Calculated properties

Calculations on CoNi₅Si₃ [P2₁/m, No. 11] with r2SCAN yield a unit cell volume of 380.9 Å³ and a number of formula units Z of 4.
With PBEsol, we obtain for VCr₂Mn₃ [P4/mmm, No. 123] a unit cell volume of 65.85 Å³ and a number of atoms in the cell of 6.
With r2SCAN+D3(BJ), we obtain for Ca₂FeO₃Br [P4/nmm, No. 129] (remark: not the ground state) a unit cell volume (14 atoms) of 214.8 Å³ and a volume per atom of 15.34 Å³.
Calculations on InGaPAs [Pmn2₁, No. 31] with SevenNet-l3i5+D3(BJ) (machine-learned potential) yield a unit cell volume of 193.6 Å³ and a number of formula units Z of 2.
Calculations on O3-type NaCrS₂ with PBE yield a unit cell volume (hexagonal axes, 12 atoms) of 215.8 Å³ and a volume per atom of 17.98 Å³.
Calculations on BaSr₂Cu₃As₃ [R32, No. 155] with PBEsol yield a unit cell volume (hexagonal axes) of 610.4 Å³, a number of atoms in the cell of 27 and a volume per atom of 22.61 Å³.
With PET-OMat-S (machine-learned potential), we obtain for CrAl₂ [P6/mmm, No. 191] a unit cell volume (Z = 1) of 41.46 Å³ and a volume per atom of 13.82 Å³.
Calculations on Sc2NbPd9 [P4/mmm] with r2SCAN yield a unit cell volume of 186.2 Å³ and a number of formula units Z of 1.